DFT results

DFT (PBEsol) gives AgHfTi [P4/mmm] a volume of the unit cell (6 atoms) of 109.3 Å³.
r²SCAN+rVV10 predicts that YScSb [P4/nmm] has a cell volume (6 atoms) of 152.6 Å³.
GAM predicts that Al2MnNi [P4/mmm] has a unit-cell volume of 52.48 Å³ and a number of atoms in the cell of 4.
MACE-MPA-0 (machine-learned potential) gives nickel monocarbide [Cmcm] a unit cell volume (Z = 4) of 64.67 Å³.
hybrid DFT (HSE06) predicts that CoGeNi3Si3 [R3] has a unit cell volume (hexagonal axes, 24 atoms) of 269.0 Å³.
DFT (r2SCAN) predicts that Cd2HRh [P4/mmm] has a volume of the conventional unit cell of 69.00 Å³ and a number of formula units Z of 1.
MACE-MPA-0 (machine-learned potential) gives AlCd2Ga6Pd6 [R-3] a volume of the conventional unit cell (hexagonal axes, 45 atoms) of 796.9 Å³ and a volume per atom of 17.71 Å³.
DFT (r2SCAN) predicts that Ce2N2Se [P-3m1] has a unit-cell volume of 93.40 Å³ and a number of atoms in the cell of 5.